Calculated properties

According to r2SCAN, NaBa₃IrO₆ (space group R3̄c) has a heat capacity at constant volume (50 K) of 55 J/(mol K), a heat capacity at constant volume (100 K) of 122 J/(mol K), a heat capacity at constant volume (200 K) of 200 J/(mol K), a heat capacity at constant volume (298 K) of 234 J/(mol K), a heat capacity at constant volume (600 K) of 263 J/(mol K) and a heat capacity at constant volume (1000 K) of 271 J/(mol K). According to r2SCAN, MgBe2P2 (space group P-3m1) has a heat capacity at constant volume (50 K) of 8.5 J/(mol K), a heat capacity at constant volume (100 K) of 36.5 J/(mol K), a heat capacity at constant volume (200 K) of 79.5 J/(mol K), a heat capacity at constant volume (298 K) of 99.5 J/(mol K), a heat capacity at constant volume (600 K) of 117.5 J/(mol K) and a heat capacity at constant volume (1000 K) of 122.0 J/(mol K). At the r2SCAN level, Bi₄Ir₂O₁₁ (space group P1̄) shows a heat capacity at constant volume (50 K) of 82 J/(mol K), a heat capacity at constant volume (100 K) of 165 J/(mol K), a heat capacity at constant volume (200 K) of 282 J/(mol K), a heat capacity at constant volume (298 K) of 342 J/(mol K), a heat capacity at constant volume (600 K) of 400 J/(mol K) and a heat capacity at constant volume (1000 K) of 415 J/(mol K). According to r2SCAN+rVV10, CsAuCl₄ (space group C2/c) has a heat capacity at constant volume (50 K) of 70.8 J/(mol K), a heat capacity at constant volume (100 K) of 104.4 J/(mol K), a heat capacity at constant volume (200 K) of 132.0 J/(mol K), a heat capacity at constant volume (298 K) of 141.0 J/(mol K), a heat capacity at constant volume (600 K) of 147.0 J/(mol K) and a heat capacity at constant volume (1000 K) of 148.8 J/(mol K). At the r2SCAN+rVV10 level, Sc3AsTe3 (space group P63/m) shows a heat capacity at constant volume (50 K) of 60.9 J/(mol K), a heat capacity at constant volume (100 K) of 120.4 J/(mol K), a heat capacity at constant volume (200 K) of 156.8 J/(mol K), a heat capacity at constant volume (298 K) of 166.6 J/(mol K), a heat capacity at constant volume (600 K) of 172.2 J/(mol K) and a heat capacity at constant volume (1000 K) of 173.6 J/(mol K). At the r2SCAN level, Y2Cr2C3 (space group C2/m) shows a heat capacity at constant volume (50 K) of 18.2 J/(mol K), a heat capacity at constant volume (100 K) of 56.7 J/(mol K), a heat capacity at constant volume (200 K) of 108.5 J/(mol K), a heat capacity at constant volume (298 K) of 135.8 J/(mol K), a heat capacity at constant volume (600 K) of 163.1 J/(mol K) and a heat capacity at constant volume (1000 K) of 170.1 J/(mol K). In experiments on Nd2Te3 (phase not stated), the heat capacity is 31.726 cal/(mol K) (298 K). According to r2SCAN+rVV10, Nd₂Te₃ (space group Pnma) has a heat capacity at constant volume (50 K) of 65.5 J/(mol K), a heat capacity at constant volume (100 K) of 103.5 J/(mol K), a heat capacity at constant volume (200 K) of 119.0 J/(mol K), a heat capacity at constant volume (298 K) of 122.0 J/(mol K), a heat capacity at constant volume (600 K) of 124.0 J/(mol K) and a heat capacity at constant volume (1000 K) of 124.5 J/(mol K). According to r2SCAN+rVV10, GeBr₂F₁₀ (space group P2₁/c) has a heat capacity at constant volume (50 K) of 73 J/(mol K), a heat capacity at constant volume (100 K) of 142 J/(mol K), a heat capacity at constant volume (200 K) of 225 J/(mol K), a heat capacity at constant volume (298 K) of 265 J/(mol K), a heat capacity at constant volume (600 K) of 306 J/(mol K) and a heat capacity at constant volume (1000 K) of 317 J/(mol K). According to r2SCAN, Li3Gd(BO3)2 (space group P21/c) has a heat capacity at constant volume (50 K) of 20 J/(mol K), a heat capacity at constant volume (100 K) of 67 J/(mol K), a heat capacity at constant volume (200 K) of 145 J/(mol K), a heat capacity at constant volume (298 K) of 192 J/(mol K), a heat capacity at constant volume (600 K) of 257 J/(mol K) and a heat capacity at constant volume (1000 K) of 282 J/(mol K). According to r2SCAN+rVV10, Ba₂MnSe₃ (space group Pnma) has a heat capacity at constant volume (50 K) of 69.0 J/(mol K), a heat capacity at constant volume (100 K) of 116.4 J/(mol K), a heat capacity at constant volume (200 K) of 139.8 J/(mol K), a heat capacity at constant volume (298 K) of 145.2 J/(mol K), a heat capacity at constant volume (600 K) of 148.2 J/(mol K) and a heat capacity at constant volume (1000 K) of 149.4 J/(mol K). According to r2SCAN, MgNiGe (space group Pnma) has a heat capacity at constant volume (50 K) of 16.2 J/(mol K), a heat capacity at constant volume (100 K) of 42.9 J/(mol K), a heat capacity at constant volume (200 K) of 63.6 J/(mol K), a heat capacity at constant volume (298 K) of 69.6 J/(mol K), a heat capacity at constant volume (600 K) of 73.5 J/(mol K) and a heat capacity at constant volume (1000 K) of 74.4 J/(mol K). At the r2SCAN level, CuGa₂AsSe₂ (space group I4̄m2) shows a heat capacity at constant volume (50 K) of 46.8 J/(mol K), a heat capacity at constant volume (100 K) of 95.4 J/(mol K), a heat capacity at constant volume (200 K) of 131.4 J/(mol K), a heat capacity at constant volume (298 K) of 141.0 J/(mol K), a heat capacity at constant volume (600 K) of 147.6 J/(mol K) and a heat capacity at constant volume (1000 K) of 148.8 J/(mol K).